Within r²SCAN, L12 Fe<sub>3</sub>Pt is found to have a Fe magnetic moment of 3.11 Bohr magnetons and a Pt magnetic moment of 0.38 Bohr magnetons. In experiments on Fe3Pt (Pm-3m), the ordered moment is 2.7 μB (Cu3Au type, for Fe, 4.2 K, atomically ordered) and the ordered moment is 0.5 μB (Cu3Au type, for Pt, 4.2 K, atomically ordered).
A neutral As-on-Sb antisite (site 1 of 4) in In8P3AsSb4 in Pm (32-atom cell, from the pure elements) was studied in PBEsol, where its formation enthalpy equals -0.31 eV.
F-43m AlSb(110) on R-3 Ba2BiSbO6(10-14) was studied in r²SCAN+rVV10 with HSE06 band edges, where its band offset VBM(AlSb) − VBM(Ba<sub>2</sub>BiSbO<sub>6</sub>) equals 1.51 eV.
Within r²SCAN, Hf4ZrC4 in I4/m is found to have a D(E<sub>F</sub>) of 0.21 per eV per atom.
Within r²SCAN, the (112) surface of Tl<sub>3</sub>B<sub>3</sub>S<sub>10</sub> in P-1 (top layer 2 S, then 2 S and S) is found to have an out-of-plane displacement of outer sulfur atoms (positive away from the slab centre) of -0.05 angstrom.
Within r²SCAN+rVV10, ThPa<sub>2</sub>Te<sub>2</sub> in I4/mmm (remark: the magnetic order is undecided) is found to have a largest atom-resolved magnetic moment of 0.29 Bohr magnetons, a saturation magnetisation μ_0M_s of 0.00 T, a magnitude of the spin polarization at the Fermi level of 0.00 % and a ferromagnetic stabilization energy relative to the lowest competing magnetic order of 0.0 meV per magnetic atom.
Within r²SCAN, TlAgPdF<sub>6</sub> in P4<sub>2</sub>nm is found to have a cell volume per atom of 17.1 Å^3/atom.
Ba<sub>2</sub>MgZn<sub>3</sub>In<sub>4</sub> in P-4m2 was studied in r²SCAN, where its absorption cross section per particle volume (C<sub>abs</sub>/V) for a small sphere immersed in water, 400 to 700 nm equals 16 μm²/μm³ and its absorption cross section per particle volume (C<sub>abs</sub>/V) for a small sphere immersed in water, 700 to 1350 nm equals 7.1 μm²/μm³.
Within MACE-MPA-0 (machine-learned potential), In<sub>4</sub>Al<sub>2</sub>NSb<sub>5</sub> in Pm is found to have a K<sub>0</sub> of 47 GPa.
Within r²SCAN, Y3MgIn in Cmcm is found to have a K<sub>0</sub> of 51 GPa.
La<sub>3</sub>Ir<sub>7</sub>Ga<sub>2</sub> in R-3m was studied in r²SCAN (remark: metallic, and in good metals electrons carry most of the heat), where its ratio of bulk modulus to shear modulus equals 2.52, its longitudinal speed of sound equals 4.45 km s⁻¹, its transverse sound velocity equals 2.27 km s⁻¹, its mean acoustic wave velocity equals 2.54 km s⁻¹, its T<sub>D</sub> equals 287 K and its κ<sub>L</sub>,min equals 0.72 W/m·K.
The (010) surface of Ca<sub>2</sub>Ta<sub>2</sub>O<sub>7</sub> in Cmc2<sub>1</sub> (top layer CaO, then O, from the bulk band edges) was studied in HSE06, where its conduction band minimum below the vacuum level equals 3.01 eV.
Rb<sub>2</sub>InTiI<sub>6</sub> in P-1 was studied in r²SCAN+U+rVV10, where its hole effective mass at 21° from the a axis equals 0.36 m_e, its m*<sub>h</sub> (2° off [1−1−1]) equals 0.93 m_e and its m*<sub>h</sub> (21° off [11−1]) equals 2.9 m_e.
P-3m1 SnS2(0001) on P63/mmc WSe2(0001) was studied in r²SCAN+rVV10, where its interface separation energy equals 0.263 J/m2, its shortest film–substrate distance equals 3.56 angstrom and its interface dipole Δ equals 0.415 eV.
A neutral vacant Br site in Cs<sub>3</sub>CoBr<sub>5</sub> in I4/mcm (site 16l at 0.15 0.65 0.34, Br-rich) was studied in r²SCAN+U+rVV10, where its formation enthalpy equals 2.86 eV.
Within LDA, C7H9NO2S in P1 (at 2 GPa) (remark: doubtful) is found to have a hole effective mass (harmonic mean over directions) of 2.702 m_e.
CsInTe<sub>2</sub> in C2/c was studied in HSE06, where its calculated smallest direct band-gap energy E<sub>g</sub>,dir equals 2.31 eV, its calculated electronic band gap E<sub>g</sub> with SOC included equals 2.03 eV and its calculated lowest direct bandgap including spin-orbit interaction equals 2.03 eV. Experimentally, CsInTe2 (I4/mcm) has a band gap of 2.16 eV.
Within r²SCAN, Ni<sub>5</sub>Co<sub>2</sub>SiGe<sub>3</sub> in P3m1 is found to have a mean density of states in a window of roughly ±0.4 eV centred on E<sub>F</sub> of 0.625 states/eV per atom.
MnSeO<sub>4</sub> in Cmcm was studied in r²SCAN+U shifted to the HSE06 gap, where its index of refraction along a at a wavelength of 589 nm equals 1.83, its n<sub>b</sub>(589 nm) equals 1.84 and its n<sub>c</sub>(589 nm) equals 1.84.
The (111) surface of BaLaRh<sub>4</sub> in F-43m (top layer Rh, then La) was studied in r²SCAN, where its E<sub>vac</sub> − E<sub>F</sub> equals 2.94 eV.
Ca3Ir2Si3 in Cmcm was studied in r²SCAN, where its imaginary part of the interband dielectric function at 0.5 eV equals 84, its imaginary part of the interband dielectric function at 0.75 eV equals 45, its imaginary part of the interband dielectric function at 1 eV equals 25, its imaginary part of the interband dielectric function at 1.25 eV equals 15, its imaginary part of the interband dielectric function at 1.5 eV equals 10 and its imaginary part of the interband dielectric function at 2 eV equals 11.
Within r²SCAN+rVV10, C4H5N9Zn in P21/c is found to have a K<sub>0</sub> of 16 GPa.
Ni incorporated on the Hf sublattice in orthorhombic-I HfO<sub>2</sub> in Pbca was studied in r²SCAN with HSE06 band edges (remark: further charges may be stable), where its transition level ε(4+/3+) measured down from the CBM equals 5.50 eV, its transition level ε(3+/2+) measured from the VBM equals 0.72 eV, its transition level ε(3+/2+) measured down from the CBM equals 5.25 eV, its transition level ε(2+/0) measured from the VBM equals 1.06 eV and its transition level ε(2+/0) measured down from the CBM equals 4.91 eV.
Within r²SCAN, Sc<sub>5</sub>Cu<sub>2</sub> in C2/c is found to have an average QTAIM atomic volume of Sc of 14.9 Å^3 and an average QTAIM atomic volume of Cu of 33.3 Å^3.
Within r²SCAN, MgZrCu<sub>3</sub> in Cmcm is found to have a lightness (L*) of 84, an a* value of 2, a b* coordinate in CIELAB colour space of 0.00 and a chroma (C*<sub>ab</sub>) of 2.
Bi3O4Cl in C2/c was studied in r²SCAN shifted to the HSE06 gap, where its static refractive index n(0) equals 2.21, its electronic dielectric constant equals 4.89, its real part of the complex refractive index at 589 nm equals 2.30, its optical anisotropy Δn in the long-wavelength limit equals 0.030, its birefringence at 589 nm equals 0.030 and its V<sub>d</sub> equals 20.
Within HSE06, YbCu<sub>2</sub>Mo<sub>3</sub>O<sub>12</sub> in P2<sub>1</sub>/m is found to have a calculated band gap of 0.57 eV.
Hf<sub>2</sub>InN in R-3m was studied in vdW-DF2 (remark: doubtful: it includes the strain energy of another functional's geometry), where its formation energy per atom equals -0.85 eV per atom.
Within r²SCAN, Li<sub>2</sub>Ni<sub>7</sub>Ga<sub>3</sub> in Fmmm is found to have a formation energy per atom of -0.29 eV per atom.
Within r²SCAN, the (111) surface of Ru<sub>2</sub>MnAl in Fm-3m (top layer half a layer of Mn, then Ru) is found to have a Mn magnetic moment (topmost sites, within atomic spheres) of 4.00 Bohr magnetons.
Within r²SCAN, Ni<sub>6</sub>BP<sub>2</sub> in P-62m is found to have a bare conduction-electron plasma energy E<sub>p</sub> of 3.81 eV, an unscreened plasma energy (minimum over polarisation directions) of 3.14 eV, a lowest plasmon frequency of 22.53 eV, a total solar absorptance of an opaque surface of 45 %, a light transmittance τ<sub>v</sub> of a 10 nm layer of 19 % and a hyperbolic spectral bandwidth Δ(ħω) of 0.00 eV.
Hf<sub>2</sub>TiGeO<sub>8</sub> in Cmmm was studied in PET-MAD-S 1.6 (machine-learned potential), where its cell volume per atom equals 11.2 Å^3/atom.